| Crystal | Symmetry | Method | Remark | Result |
|---|---|---|---|---|
| Ti₅Ta | P-62m | r2SCAN meta-GGA | - | volume of the unit cell 104.9 Å³; number of atoms in the cell 6; volume per atom 17.48 Å³ |
| Mg₂HfGeSe₆ | R3 | vdW-DF-cx | - | unit cell volume (hexagonal axes, 30 atoms) 716.6 Å³ |
| BaHfP₂ | C2/m | optPBE-vdW | - | volume of the unit cell 198.2 Å³; number of formula units Z 2 |
| KVAs | P4/nmm | r2SCAN meta-GGA | - | unit cell volume 150.1 Å³; number of formula units Z 2; volume per atom 25.02 Å³ |
| Mn₆RuPdN₂ | P4/mmm | GGA-PBE | doubtful | unit cell volume (10 atoms) 116.9 Å³ |
| Li₃₁MnO₈SCl₁₅ | P4mm | r2SCAN meta-GGA | - | cell volume (56 atoms) 745.9 Å³; volume per atom 13.32 Å³ |
| Ni₂SnGe | Pmn2₁ | r2SCAN meta-GGA | - | unit cell volume 119.4 Å³; number of formula units Z 2 |
| stannite Cu2ZnSiTe4 | I-42m | DFT-LDA | - | unit cell volume (16 atoms) 414.9 Å³; volume per atom 25.93 Å³ |
| Ag₂ScF₅ | Immm | r2SCAN meta-GGA | - | cell volume (16 atoms) 230.9 Å³ |
| Mn₄CuGa₂ | I4/mmm | r2SCAN meta-GGA | - | cell volume (14 atoms) 197.4 Å³ |
| Sr2Mg2ZnAg3Si4 | Cm | PET-MAD-S 1.6 (machine-learned potential) | - | unit cell volume 497.5 Å³; number of atoms in the cell 24 |
| wurtzite InSb | P6₃mc | PBE+D3(BJ) | - | volume of the conventional unit cell (4 atoms) 141.6 Å³ |
| Bi₃SbS₂Te₃Se | Cm | rev-vdW-DF2 | - | unit cell volume (Z = 2) 607.4 Å³; volume per atom 30.37 Å³ |
| CsMnF4 | Pbam | r2SCAN meta-GGA | - | conventional cell volume 200.5 Å³; number of atoms in the cell 12; volume per atom 16.71 Å³ |
| BeZn2SeTe2 | P63mc | r2SCAN+D3(BJ)-ATM | - | unit cell volume 291.6 Å³; number of formula units Z 2 |
| Mn₃Co | Pm-3m | r2SCAN meta-GGA | doubtful | unit cell volume (4 atoms) 41.04 Å³ |